{"formula": "La4Se3S", "sg": "Pm-3m", "xc": "DFT (PBEsol)", "remark": "without LO-TO splitting", "highest-frequency Γ mode without LO–TO splitting [cm-1]": 217}
{"formula": "In2B3As2Sb3", "sg": "R3m", "xc": "r2SCAN meta-GGA", "remark": "without LO-TO splitting", "highest-frequency Γ mode without LO–TO splitting [cm-1]": 646}